DFT results

compound  space group  functional  spin magnetization [T]
TaFeCoPt  Pmmm  r²SCAN+SOC  0.42